| formula | symmetry | theory | result |
|---|---|---|---|
| Ag3In4 | No. 12 | PBEsol | volume of the conventional unit cell (14 atoms) 317.7 Å³; volume per atom 22.69 Å³ |
| AlCrO2Cl2 | No. 25 | r2SCAN+D3(BJ) | volume of the conventional unit cell 91.85 Å³; number of formula units Z 1 |